Computed values

r2SCAN+U run on MnTa2(P2O7)3 (P21/c) (remark: the magnetic order is undecided) finished: net magnetic moment = 0.2 μB per atom
DFT (r2SCAN) run on PuMnAl2 (Cmcm) finished: net magnetic moment = 0.7 μB per atom
r2SCAN+U run on potassium iron fluoride K₂FeF₅ (C2/m) finished: net magnetic moment = 0.0 μB per atom
DFT (r2SCAN) run on manganese iron tin silicide Mn₄Fe₂SnSi (P4̄m2) finished: net magnetic moment = 0.0 μB per atom
hybrid DFT (HSE06) run on Mn-Fe-Co-Pt compound MnFe₂Co₄Pt₂ (P3m1), +2% biaxial strain in the (0001) plane, other dimensions held (remark: doubtful: the cells may be in different spin or electronic states, so their differences needn't come from the stated change) finished: net magnetic moment = 2.1 μB per atom
r2SCAN+U run on Mo₆In₅Fe₄NaO₃₂ (P1) (remark: the magnetic order is undecided) finished: net magnetic moment = 0.0 μB per atom
PBEsol+U run on titanium tungsten oxide Ti₆WO₁₂ (R3̄) finished: net magnetic moment = 0.3 μB per atom
r2SCAN+rVV10 run on IrZn2 (Cmcm) finished: net magnetic moment = 0.0 μB per atom
r2SCAN+U run on CaMnB₂O₆ (R3̄) finished: net magnetic moment = 0.0 μB per atom
r2SCAN+rVV10 run on V3Te4 (P63/m) finished: net magnetic moment = 0.0 μB per atom
DFT (r2SCAN) run on RuLiTeO₆ (P4₂nm) finished: net magnetic moment = 0.0 μB per atom
r2SCAN+rVV10 run on ordered CdTe₀.₂S₀.₈ (I4̄) finished: net magnetic moment = 0.0 μB per atom
DFT (LDA) run on indium tin chromium fluoride InSnCrF₆ (P3) finished: net magnetic moment = 0.3 μB per atom
r2SCAN+rVV10 run on MgZn4S5 (I-4) finished: net magnetic moment = 0.0 μB per atom
DFT (r2SCAN) run on Sc-Cu-In compound Sc₆CuIn₃ (P2₁/m) finished: net magnetic moment = 0.0 μB per atom
r2SCAN+U run on lutetium nickel oxide Lu₂NiO₄ (Cccm) finished: net magnetic moment = 0.0 μB per atom
DFT (PBEsol) run on HfAl2Mn3 (P4/mmm), +1.8% shear strain between [100] and [001] (remark: doubtful: it relaxed to a cell whose proportions differ from the given one's by over 8%) finished: net magnetic moment = 0.8 μB per atom
hybrid DFT (HSE06) run on silver tantalum tungsten oxide AgTaWO₆ (R3) finished: net magnetic moment = 0.0 μB per atom
DFT (r2SCAN) run on WNiCu2 (P-3) (remark: the magnetic order is undecided) finished: net magnetic moment = 0.0 μB per atom
DFT (r2SCAN) run on InGa₅O₆H₆F₁₂ (P3̄) finished: net magnetic moment = 0.0 μB per atom
rVV10+SOC run on NiGa2S4 (C2/m) finished: net magnetic moment = 0.0 μB per atom
r2SCAN+U run on magnesium chromium oxide MgCr₂O₆ (Amm2) finished: net magnetic moment = 0.2 μB per atom
r2SCAN+U+rVV10 run on cesium magnesium vanadium chloride Cs₂MgVCl₆ (P3̄m1) finished: net magnetic moment = 0.0 μB per atom
DFT (PBEsol) run on Rh-Pt-Ni compound Rh₅PtNi₄ (P3m1), -1.2% uniaxial strain along [0001] finished: net magnetic moment = 0.4 μB per atom
DFT (r2SCAN) run on MnNiZnGa (F-43m) finished: net magnetic moment = 1.0 μB per atom
r2SCAN+U+rVV10 run on CoSbF₆ (P3̄) finished: net magnetic moment = 0.0 μB per atom
DFT (LDA) run on defect chalcopyrite cobalt thiogallate finished: net magnetic moment = 0.4 μB per atom
DFT (r2SCAN) run on InCeOSe₂ (P4/nmm) finished: net magnetic moment = 0.0 μB per atom
r2SCAN+rVV10 run on SmTaB4 (Pbam) (remark: 4f moments left out) finished: net magnetic moment = 0.0 μB per atom
DFT (r2SCAN) run on triiron aluminide (Immm) finished: net magnetic moment = 1.9 μB per atom [lab value: Fe3Al (Fm-3m): saturation moment per atom = 1.3 μB]
DFT (PBEsol) run on Ti-V-Al compound TiV₂Al (I4/mmm) finished: net magnetic moment = 0.0 μB per atom
MS2 run on HoRh (Pm-3m) (remark: 4f moments left out) finished: net magnetic moment = 0.0 μB per atom